Calculated properties

At the PBEsol+DMFT at 600 K, paramagnetic level, Cu7MgRh6O14 (space group P-1, no. 2) shows a mass enhancement by DMFT of 1.01, an electronic heat capacity coefficient γ by DMFT, per formula unit of 45.6 mJ/(mol K²), a largest instantaneous local moment along one axis by DMFT of 1.02 μB, a paramagnet's largest lasting local moment along one axis by DMFT of 0.05 μB and a paramagnet's gap by DMFT of 0.0 eV.